{"compound": "strontium iodide (SrI2)", "space_group": "No. 225", "method": "r2SCAN+rVV10", "magnetic moment per formula unit [μB]": 0.00}